Computed values

1. SrBiO2Br (Cmcm), Bi vacancy, in the growth that favours it most: r²SCAN with HSE06 band edges ΔEf(q = +3) with the Fermi energy at the VBM 3.65 eV, ΔEf(q = +2) with the Fermi energy at the VBM 3.10 eV, ΔEf(q = +1) with the Fermi energy at the VBM 3.50 eV, ΔEf(q = 0) with the Fermi energy at the VBM 4.48 eV, ΔEf(q = -2) with the Fermi energy at the VBM 7.16 eV, ΔEf(q = -3) with the Fermi energy at the VBM 9.53 eV
2. α-Ge3N4, interstitial germanium (Ge_i), equilibrated with the crystal's decomposition phases: r²SCAN with HSE06 band edges ΔEf(q = -2) with the Fermi energy at the VBM 11.26 eV
3. tetragonal Al2SiTe (I-42d, tetragonal), cerium at the aluminum position (Ce_Al), at the allowed chemical potentials that minimize its formation energy: r²SCAN+rVV10 with HSE06 band edges ΔEf(q = +2) with the Fermi energy at the VBM 2.42 eV, ΔEf(q = +1) with the Fermi energy at the VBM 2.64 eV, ΔEf(q = 0) with the Fermi energy at the VBM 3.20 eV, ΔEf(q = -1) with the Fermi energy at the VBM 4.85 eV, ΔEf(q = -2) with the Fermi energy at the VBM 6.72 eV
4. rutile GeO2 (P42/mnm), Ge vacancy, in the growth that favours it most: r²SCAN with HSE06 band edges ΔEf(q = +1) with the Fermi energy at the VBM 7.62 eV, ΔEf(q = 0) with the Fermi energy at the VBM 8.74 eV, ΔEf(q = -3) with the Fermi energy at the VBM 13.96 eV, ΔEf(q = -4) with the Fermi energy at the VBM 16.52 eV
5. tetragonal Cd3SiO5 (P4/nmm, tetragonal), chromium at the cadmium position (Cr_Cd), Wyckoff 2c, x = 0.25, y = 0.25, z = 0.46, in the chemical potential limit that most favors the defect: r²SCAN with HSE06 band edges (remark: further charges may be stable) ΔEf(q = +4) with the Fermi energy at the VBM -3.46 eV, ΔEf(q = +3) with the Fermi energy at the VBM -4.15 eV, ΔEf(q = +2) with the Fermi energy at the VBM -3.54 eV, ΔEf(q = +1) with the Fermi energy at the VBM -2.15 eV
6. orthorhombic Ag3AsS4 (Pmn2_1, orthorhombic), chlorine at the sulfur position (Cl_S), 4b lattice site, (x, y, z) = (0.23, 0.66, 0.58), growth limit where this defect forms most easily: r²SCAN with HSE06 band edges ΔEf(q = +1) with the Fermi energy at the VBM 0.15 eV, ΔEf(q = 0) with the Fermi energy at the VBM 0.96 eV, ΔEf(q = -1) with the Fermi energy at the VBM 1.83 eV
7. tetragonal Zn5SeS4 (I-4m2, tetragonal), aluminum at the zinc position (Al_Zn), Wyck. 4e, frac. coords 0 0 0.4, defect's lowest-energy growth limit: r²SCAN with HSE06 band edges ΔEf(q = +1) with the Fermi energy at the VBM -1.79 eV, ΔEf(q = 0) with the Fermi energy at the VBM 1.22 eV, ΔEf(q = -1) with the Fermi energy at the VBM 4.72 eV
8. orthorhombic Y2Se3 (Fddd, orthorhombic), interstitial yttrium (Y_i), at the allowed chemical potentials that minimize its formation energy: r²SCAN+rVV10 with HSE06 band edges (remark: further charges may be stable) ΔEf(q = +3) with the Fermi energy at the VBM -5.26 eV, ΔEf(q = +2) with the Fermi energy at the VBM -3.48 eV, ΔEf(q = +1) with the Fermi energy at the VBM -1.50 eV, ΔEf(q = 0) with the Fermi energy at the VBM 0.54 eV